CuNdSi (I41md)
functional: PBEsol
remark: 4f moments left out
net moment: 0.00 μB per formula unit

CdPu3 (P4mm)
functional: PBEsol
net moment: 0.00 μB per formula unit